Simulation summary

formula & theory & remark & shortest anomalous-dispersion wavelength λ_min of a waveguide [nm] \\
\hline
chalcopyrite zinc silicon arsenide & MPB, on r²SCAN with the gap of HSE06 & the shortest wavelength that was tried & 779 \\